Simulation summary

Within HSE06, Pb₄GeS₂Se₃ in R3̄m, no. 166 (on the lattice of Pb4SnS2Se3) is found to have a computed band gap of 0.80 eV.

Within HSE06, TlRb₃Cl₄ in I4/mmm, no. 139 is found to have a computed band gap of 4.78 eV.

Zn₄AuSc₅ in P4/mmm, no. 123 was studied in r²SCAN, where its computed band gap equals 0.00 eV.

RuRhCaO₆ in P3̄1c, no. 163 was studied in HSE06, where its computed band gap equals 1.17 eV.

AgRbBr₆ in P1̄, no. 2 was studied in HSE06, where its computed band gap equals 2.08 eV.

Within HSE06, RbGeH in P2₁/m, no. 11 is found to have a computed band gap of 1.04 eV.

GaTi₃C in Pm3̄m, no. 221 (+1.5% biaxial strain in the (001) plane) was studied in HSE06, where its computed band gap equals 0.00 eV.

Mn₅SnP₆O₂₄ in P1, no. 1 was studied in HSE06, where its computed band gap equals 1.95 eV.